Computed values

DFT (r2SCAN) gives Au₂K (Imma) a computed Eg of 0.00 eV. DFT-PBEsol predicts that Al₂WV₃C₂ (P3m1) has a computed Eg of 0.00 eV. DFT (LDA) gives Zn₂PdMg (I4/mmm) a computed Eg of 0.00 eV. HSE06+D3 predicts that O1-nickel dioxide (P-3m1) (under uniaxial strain of -1.6% in the [1-100] direction) (remark: doubtful: two programs disagree under rVV10) has a computed Eg of 2.69 eV. DFT (r2SCAN) predicts that Ca3Pd2In9 (Immm) has a computed Eg of 0.00 eV. hybrid DFT (HSE06) gives Li2MgF4 (R-3m) a computed Eg of 8.26 eV. hybrid DFT (HSE06) predicts that Na₂PdSe₂O₆ (C2/m) has a computed Eg of 3.48 eV. DFT (r2SCAN) predicts that SmAsSe (P4/nmm) (remark: 4f levels left out) has a computed Eg of 0.00 eV. hybrid DFT (HSE06) predicts that BiBa₂SbTe₅ (Cmc2₁) has a computed Eg of 0.00 eV. hybrid DFT (HSE06) predicts that a random solid solution of Ag₀.₃₆₇Cu₀.₆₃₃AlO₂ (R-3m) has a computed Eg of 3.12 eV. r2SCAN+rVV10 predicts that SnBa₃Cl₈ (I4/mmm) has a computed Eg of 4.09 eV. DFT (LDA) gives RuTa₃ (Immm) a computed Eg of 0.00 eV.